{"compound": "Sn3HgZn3S7", "space_group": "R3m", "method": "PBEsol", "unit cell volume (hexagonal axes, Z = 3) [Å³]": 1047}
{"compound": "K2AgVS4", "space_group": "Fddd", "method": "PBE", "unit cell volume [Å³]": 1750, "number of atoms in the cell": 64}
{"compound": "BaCaO2", "space_group": "P4/mmm", "method": "HISS", "unit cell volume (4 atoms) [Å³]": 71.33}
{"compound": "TaPd7", "space_group": "Fm-3m", "method": "EAM (force field)", "unit cell volume (Z = 4) [Å³]": 486.5, "volume per atom [Å³]": 15.20}
{"compound": "BaAg2PtSi", "space_group": "I4mm", "method": "PBEsol", "unit cell volume (Z = 2) [Å³]": 211.4}
{"compound": "VSi", "space_group": "Fm-3m", "method": "PBEsol", "unit cell volume (8 atoms) [Å³]": 114.0, "volume per atom [Å³]": 14.25}
{"compound": "ThNi2Al3", "space_group": "P6/mmm", "method": "r2SCAN", "unit cell volume (Z = 1) [Å³]": 98.22}
{"compound": "K2CuP", "space_group": "Cmcm", "method": "r2SCAN+rVV10", "unit cell volume [Å³]": 406.9, "number of formula units Z": 4}
{"compound": "EuZnIn", "space_group": "P63/mmc", "method": "r2SCAN", "unit cell volume [Å³]": 150.8, "number of formula units Z": 2, "volume per atom [Å³]": 25.13}
{"compound": "cubic perovskite SrRuO3", "method": "PBE", "unit cell volume (5 atoms) [Å³]": 62.26}
{"compound": "Cu7Al", "space_group": "Fm-3m", "method": "r2SCAN", "unit cell volume (32 atoms) [Å³]": 377.0}
{"compound": "Ca2SrSn2O7", "space_group": "I4/mmm", "method": "MACE-MPA-0 (machine-learned potential)", "unit cell volume [Å³]": 337.5, "number of formula units Z": 2}
{"compound": "HfTa3N4", "space_group": "Pmmm", "method": "PBEsol", "unit cell volume (Z = 1) [Å³]": 85.42}
{"compound": "Co4Cu", "space_group": "I4/m", "method": "PBEsol", "unit cell volume [Å³]": 105.7, "number of atoms in the cell": 10}
{"compound": "IBr3", "space_group": "P-1", "method": "SCAN+rVV10", "unit cell volume (8 atoms) [Å³]": 273.9}
{"compound": "delta′-Ti2N", "method": "r2SCAN", "unit cell volume [Å³]": 150.9, "number of formula units Z": 4}